{"compound": "KNi4Se4", "space_group": "No. 65", "method": "r²SCAN", "remark": "the magnetic order is undecided", "magnetic moment per formula unit [μB]": 0.00}
{"compound": "RbNiF3", "space_group": "No. 194", "method": "PBE", "net moment per formula unit [μB]": 2.0}